DFT results

crystal; symmetry; functional; d ln M/d ln V; bulk modulus −V(∂P/∂V) [GPa]
V-Cr-Mn compound VCrMn₂; P4/mmm; r2SCAN meta-GGA; 0.99; 97.1